Simulation summary

PBEsol+DMFT predicts that Mn substituting for Mo in Ti4MoCu3 (P4/mmm) (1 in 4) has a largest paramagnetic-state d-shell local moment at long times of 0.603 μB and a highest instantaneous on-site magnetic moment of the d electrons of 1.994 μB. r2SCAN predicts that LaRuGe3 (I4mm) has a phonon contribution to the Helmholtz free energy (T = 50 K) of 28 meV/atom, a phonon contribution to the Helmholtz free energy (T = 100 K) of 23 meV/atom, a phonon contribution to the Helmholtz free energy (T = 200 K) of 2 meV/atom, a phonon contribution to the Helmholtz free energy (T = 298 K) of -30 meV/atom, a phonon contribution to the Helmholtz free energy (T = 600 K) of -172 meV/atom and a phonon contribution to the Helmholtz free energy (T = 1000 K) of -419 meV/atom. r2SCAN gives monoclinic C₃Si₇ (Cm, no. 8) (+1.6% equibiaxial strain in (001)) an atomic volume of 13.9 Å³ per atom. r2SCAN predicts that famatinite-type Cu₃AsSe₄ has a net magnetic moment μ of 0.00 Bohr magnetons per atom. r2SCAN predicts that tetragonal SrAgTeCl (P4/nmm, no. 129) (remark: without LO-TO splitting) has a highest optical phonon frequency at Γ of 236 cm⁻¹. r2SCAN predicts that the (011̄2) rhombohedral Sr₃CoIrO₆ surface (R3̄c, no. 167) (terminated by a half-occupied layer of O, with SrCo, O, O and Sr beneath and, on the other side, O-terminated, with a half-occupied layer of O and Sr beneath) has a γ_avg of 1.22 J/m2 and a half the trace of the mean surface stress tensor (tensile positive) of 0.3 N/m. r2SCAN+rVV10 predicts that orthorhombic La₂ZnSb (Amm2, no. 38) has a principal EFG component Vzz at the Zn site of 2.61 ×10²¹ V/m², an electric field gradient asymmetry η at the zinc nucleus of 0.44, a magnitude of CQ(Zn) of 7.70 MHz, a highest nuclear quadrupole resonance frequency of zinc of 2.23 MHz, a principal EFG component Vzz at the Sb site of -8.08 ×10²¹ V/m² and an electric field gradient asymmetry η at the antimony nucleus of 0.20. r2SCAN+SOC gives monoclinic TaTiSi₄ (C2/m, no. 12) (remark: doubtful: it includes the strain energy of another functional's geometry) a formation enthalpy of -0.34 eV atom⁻¹. HSE06 + SOC predicts that orthorhombic AgIn₂SbTe₂ (Cmc2₁, no. 36) has an undoped electrical conductivity over relaxation time along the c axis at 300 K of 0.0025 ×10¹⁸ per Ω m s, an undoped electrical conductivity over relaxation time along the c axis at 600 K of 0.18 ×10¹⁸ per Ω m s and an undoped electrical conductivity over relaxation time along the c axis at 900 K of 0.92 ×10¹⁸ per Ω m s. r2SCAN predicts that pyrochlore La₂Zr₂O₇ has a principal EFG component Vzz at the La site of -15.8 ×10²¹ V/m², an electric field gradient asymmetry η at the lanthanum nucleus of 0.00, a magnitude of CQ(La) of 78.8 MHz, a highest nuclear quadrupole resonance frequency of lanthanum of 16.9 MHz, a principal EFG component Vzz at the Zr site of 11.4 ×10²¹ V/m² and an electric field gradient asymmetry η at the zirconium nucleus of 0.00. r2SCAN and r2SCAN+rVV10 gives tetragonal In₂SiTe (I4̄2d, no. 122) a static dielectric constant ε0 of 15.0. r2SCAN with HSE06 band edges predicts that a V_Ga center in tetragonal SrGaAlS₄ (P4/nbm, no. 125) (remark: further charges may be stable) has a zero-phonon transition energy for hole capture by the q = 0 defect of 2.04 eV, a lattice reorganization energy λ (h⁺ capture, initial q = 0) of 1.75 eV, an avg. phonon energy (h⁺ capture at q = 0) of 13 meV, a lower limit on the Huang–Rhys factor for hole capture by a center of charge 0 of 139.6 and a classical hole capture barrier from the configuration coordinate diagram (initial charge 0) of 0.01 eV. r2SCAN gives the (312) tetragonal Mo₂B surface a workfunction of 4.35 eV. r2SCAN+U and HSE06 predicts that monoclinic AgMo₃O₆(PO₄)₂ (P2₁/m, no. 11) has a frequency of the highest polar LO mode of 1215 cm⁻¹. r2SCAN gives monoclinic Ba₈SrGa₂ (C2/m, no. 12) an elastic constant C11 of 17.9 GPa, an elastic constant C12 of 8.5 GPa, an elastic constant C13 of 6.9 GPa, an elastic constant C22 of 16.7 GPa, an elastic constant C23 of 9.0 GPa and an elastic constant C33 of 18.7 GPa. PBEsol gives YInSbAsO8 (I-4m2) a static dielectric constant ε0 of 18.6. HSE06 + SOC predicts that monoclinic Sc₂Se₃ (C2/m, no. 12) has a S (undoped, 900 K) of -83 μV/K. r2SCAN + SOC predicts that tetragonal MgVCo₂ (P4/mmm, no. 123) has an orbital moment of Co for c-axis magnetisation of 0.038 μB. r2SCAN predicts that CrTi3S6 (R-3) has an elastic constant C15 of -3.9 GPa. a model fitted to full electron-phonon transport (PBEsol, on bands fitted to HSE06's, with spin-orbit coupling) predicts that monoclinic InAlTe₃ (Cc, no. 9) has a p-type PF_max (averaged over directions, model fitted to full electron-phonon matrix elements) of 6.0 μW/(cm K²) and a highest direction-averaged electron power factor (PF), modelled by a fit to full matrix elements of 11 μW/(cm K²). r2SCAN with HSE06 band edges predicts that a Si_Ga center in tetragonal Sr₂GaSbO₆ (I4/m, no. 87) (at the allowed chemical potentials that minimize its formation energy) has a defect formation energy at mid-gap of 1.13 eV. PBEsol predicts that cubic MnZrF₆ (+0.5% equibiaxial strain in (001)) has a lowest Γ-point phonon frequency excluding acoustic modes (imaginary reported as negative) of 30.61 cm⁻¹. PBEsol gives orthorhombic PuRu₂Si₂ (Fmmm, no. 69) (+1.2% equibiaxial strain in (001)) (remark: not the ground state) a largest Pu–ligand distance in the first coordination shell of 3.188 Å and a strain along the (001) plane normal of -1.060 %. HSE06+D3 gives tetragonal XeF₂ (I4/mmm, no. 139) (uniaxial strain ε = -1.5% along [001]) a calculated band-gap energy of 4.77 eV. EAM (force field) predicts that tetragonal Pd₂AuCu (P4/mmm, no. 123) (remark: without LO-TO splitting) has a highest optical phonon frequency at Γ of 200 cm⁻¹. r2SCAN predicts that tetragonal Ni₄RhPt (P4/mmm, no. 123) has an average interband ε₂ between 800 and 2500 nm of 46. PBEsol predicts that ScCuSe2 (R-3m) has an atomic volume of 24.3 Å³ per atom. r2SCAN+rVV10 predicts that monoclinic K₂NpCl₆ (C2/m, no. 12) has an E_hull of 12 meV/atom, an atomisation energy per atom of 3.92 eV atom⁻¹, a density ρ of 3.31 g cm⁻³ and an energy of formation including the spin-orbit interaction of -2.292 eV atom⁻¹. r2SCAN predicts that monoclinic RaGd₂F₈ (C2/m, no. 12) has a hole band mass in a direction inclined at 19° to [100] of 2.5 m_0, a hole effective mass along b of 5.3 m_0 and a hole effective mass at 19° from the normal to the ab plane of 12 m_0. r2SCAN gives monoclinic Bi₂(SO₄)₃ (P2₁/c, no. 14) an atomic volume of 15.0 Å³ per atom. r2SCAN + SOC predicts that p-type carriers in tetragonal BaO₂ has a Seebeck coefficient at 900 K and a carrier concentration of 1e+18 cm⁻³ of 906 μV/K, a Seebeck coefficient at 900 K and a carrier concentration of 1e+19 cm⁻³ of 708 μV/K, a Seebeck coefficient at 900 K and a carrier concentration of 1e+20 cm⁻³ of 510 μV/K and a Seebeck coefficient at 900 K and a carrier concentration of 1e+21 cm⁻³ of 315 μV/K. r2SCAN predicts that Ge7Si4C3 (R3m) (+0.8% biaxial strain in the (0001) plane) has an average DOS within approximately ±0.4 eV of the Fermi level of 0.069 states/eV per atom, an elastic strain energy of 1.438 meV/atom and a mean in-plane stress (negative in compression) of 1.757 GPa.